## C13H13FN2O3 (P-1)
r2SCAN+rVV10 results
hole effective mass mh* at 3° from [100]: 3.5 m₀
hole effective mass at 7° from the normal to the ac plane: 11 m₀
m* of holes at 11° from the c-axis: 45 m₀

## CaAl4S7 (Pmn2_1)
r²SCAN results
largest longitudinal piezoelectric stress constant: 0.37 C/m2
maximum longitudinal piezoelectric strain constant: 10.4 pC/N
max. shear d coefficient: 23.2 pC/N
absolute value of the hydrostatic piezoelectric charge coefficient: 7.3 pC/N
piezoelectric voltage constant g33 maximized over crystal orientation: 141 mV m/N
largest squared electromechanical coupling coefficient for thickness vibration: 4.3 %